Computed values

Sc3MnAl3Sn2 [P-62m] was studied in r²SCAN, where its average volume of scandium atoms by Bader partitioning equals 12.5 Å^3, its average volume of manganese atoms by Bader partitioning equals 23.9 Å^3, its average volume of aluminum atoms by Bader partitioning equals 15.1 Å^3 and its average volume of tin atoms by Bader partitioning equals 35.0 Å^3.
W at the Ta position in γ-tantalum oxide nitride (4i, frac. coords. 0.19 0 0.8, growth conditions minimizing the defect's E_form) was studied in r2SCAN with HSE06 band edges, where its formation energy in the -1 charge state with the Fermi level at the valence band maximum equals 4.33 eV.
Within r2SCAN+SOC, a neutral Ca vacancy in Ca2PdCu4Ge3 [P-4m2] (30-atom cell, from the pure elements) (remark: doubtful: it includes the strain energy of another functional's geometry) is found to have a ΔE_f of 3.64 eV.
Within r2SCAN+U, CeUVO6 [P-31c, no. 163] is found to have an electron effective mass in the ab plane of 26 m₀.
Within r2SCAN+SOC, InSnTe [R-3m, no. 166] (remark: The undoped crystal's own electrons and holes change the coefficient by 10 μV/K or more up to 10¹⁸ per cm³ at 300 K, up to 10¹⁹ at 600 K and up to 10¹⁹ at 900 K, and the second set's often at heavier doping and lower temperature too. Those values, of which some even have their sign reversed, hang on the gap, and on giving electrons and holes the same relaxation time. r2SCAN usually makes a gap too narrow. HSE06 gives these bands a gap of 0.20 eV) is found to have an undoped electrical conductivity over relaxation time along the a axis at room temperature of 0.14 ×10¹⁸ per Ω m s, an undoped electrical conductivity over relaxation time along the a axis at 600 K of 0.59 ×10¹⁸ per Ω m s, an undoped electrical conductivity over relaxation time along the a axis at 900 K of 1.5 ×10¹⁸ per Ω m s, an intrinsic σ/τ along c at room temperature of 0.53 ×10¹⁸ per Ω m s, an intrinsic σ/τ along c at 600 K of 1.6 ×10¹⁸ per Ω m s and an intrinsic σ/τ along c at 900 K of 3.0 ×10¹⁸ per Ω m s.
Within GGA-PBEsol, Ca2AuSb [Fm-3m, no. 225] is found to have a computed band gap of 0.17 eV.
Mg2CuAgBi2 [Pm] was studied in r²SCAN, where its atomic volume equals 23.1 A^3/atom.
Within GGA-PBEsol, the (0 0 1) face of SnGe2 [I41/amd, no. 141] (9.0 Å slab, dangling bonds saturated with H) is found to have a computed band gap of 0.44 eV.
Within r²SCAN, CsCl-type IrGa [Pm-3m, no. 221] is found to have a G of 69 GPa and a modulus of elasticity of 190 GPa.
MoSe2 on phosphorene was studied in r2SCAN+rVV10, where its interface binding energy equals 18.6 meV Å⁻², its interlayer spacing equals 3.48 Å and its interface dipole energy equals -0.0362 eV.
BaNiAs [Pnma] was studied in r2SCAN+rVV10, where its ρλ along the worst axis equals 90.8 ×10⁻¹⁶ Ω m².
Within GGA-PBEsol, InGa2Zn [P4/mmm, no. 123] is found to have a softest optical mode frequency at q = 0 (negative if unstable) of -40.79 cm-1.